[r2SCAN+U] NiAu2GaO6 (C2/c): total magnetic moment per atom = 0.00 μB per atom
[r2SCAN+rVV10] monoclinic ScAs3Se6 (C2/c): total magnetic moment per atom = 0.00 μB per atom
[r2SCAN meta-GGA] trigonal AgCuSnF6 (P-31c): total magnetic moment per atom = 0.01 μB per atom
[r2SCAN+D4] trigonal BiTeBr (P3m1): total magnetic moment per atom = 0.00 μB per atom
[r2SCAN+rVV10] monoclinic BiHg2I2 (P2_1/c): total magnetic moment per atom = 0.00 μB per atom
[r2SCAN+D3(BJ)] CrI2 (Cmc21): total magnetic moment per atom = 1.33 μB per atom
[r2SCAN+rVV10] tetragonal K4MnS4 (P4_2/nmc): total magnetic moment per atom = 0.33 μB per atom
[r2SCAN meta-GGA] cubic LaCu3O4 (Pm-3n): total magnetic moment per atom = 0.00 μB per atom